Computed values

CoSbO$_{4}$ [No. 109] was studied in HSE06, where its magnetic moment per atom equals 0.0 Bohr magnetons per atom.

Within r2SCAN, SrZrF6 [P42/m] is found to have a magnetic moment per atom of 0.0 Bohr magnetons per atom.

YCoGe$_{2}$ [No. 63] was studied in r2SCAN, where its magnetic moment per atom equals 0.0 Bohr magnetons per atom.

Within r2SCAN, LiMnAlAs$_{2}$ [No. 115] is found to have a magnetic moment per atom of 0.0 Bohr magnetons per atom.

Within r2SCAN, AcNiBC [No. 129] is found to have a magnetic moment per atom of 0.0 Bohr magnetons per atom.

Within PBE, Pt$_{3}$Bi$_{2}$S$_{2}$ [No. 199] is found to have a magnetic moment per atom of 0.0 Bohr magnetons per atom.

Within r2SCAN, ordered K$_{0.5}$Na$_{0.5}$VO$_{3}$ [No. 148] is found to have a magnetic moment per atom of 0.0 Bohr magnetons per atom.

Within r2SCAN, LaMgRh3Ga [P-6m2] is found to have a magnetic moment per atom of 0.0 Bohr magnetons per atom.

Hf$_{3}$Co$_{2}$PdSn$_{3}$ [No. 189] was studied in r2SCAN, where its magnetic moment per atom equals 0.0 Bohr magnetons per atom.

omega-Zr [No. 191] was studied in r2SCAN, where its magnetic moment per atom equals 0.0 Bohr magnetons per atom.

Within r2SCAN+rVV10, CsVF$_{3}$ [No. 194] is found to have a magnetic moment per atom of 0.0 Bohr magnetons per atom.

TiTaO$_{4}$I [No. 25] was studied in r2SCAN+rVV10, where its magnetic moment per atom equals 0.0 Bohr magnetons per atom.

MgBe$_{2}$B$_{2}$N$_{4}$ [No. 83] was studied in PBE, where its magnetic moment per atom equals 0.0 Bohr magnetons per atom.

HgMnF$_{4}$ [No. 109] was studied in r2SCAN, where its magnetic moment per atom equals 0.0 Bohr magnetons per atom.

Within r2SCAN, ThRh$_{4}$B$_{4}$ [No. 137] is found to have a magnetic moment per atom of 0.0 Bohr magnetons per atom.

Within r2SCAN, ordered RhGe$_{0.5}$Si$_{0.5}$ [No. 11] is found to have a magnetic moment per atom of 0.0 Bohr magnetons per atom.

Within r2SCAN+rVV10, CsPbSb [No. 115] is found to have a magnetic moment per atom of 0.0 Bohr magnetons per atom.

monoclinic FeNbO$_{4}$ [No. 13] was studied in PBE, where its magnetic moment per atom equals 0.0 Bohr magnetons per atom.

Within rev-vdW-DF2, LiErS$_{2}$ [No. 166] (remark: 4f moments left out) is found to have a magnetic moment per atom of 0.0 Bohr magnetons per atom.

LiSc$_{2}$Si$_{2}$ [No. 127] was studied in r2SCAN, where its magnetic moment per atom equals 0.0 Bohr magnetons per atom.

SrCu$_{2}$O$_{2}$ [No. 141] was studied in r2SCAN, where its magnetic moment per atom equals 0.0 Bohr magnetons per atom.

Within PBE, CoAl$_{2}$ [No. 164] is found to have a magnetic moment per atom of 0.5 Bohr magnetons per atom.

Within PBE, YScAs [No. 129] is found to have a magnetic moment per atom of 0.0 Bohr magnetons per atom.

cesium hexachloroplatinate(IV) [Fm-3m, no. 225] was studied in PBE, where its magnetic moment per atom equals 0.0 Bohr magnetons per atom.